First-principles data

wolframite-type InNbO4 by r2SCAN+rVV10 -> unit cell volume 144.0 Å³, number of atoms in the cell 12
Cu2GeAs2 (I-42d) by MS2 -> unit cell volume (20 atoms) 365.1 Å³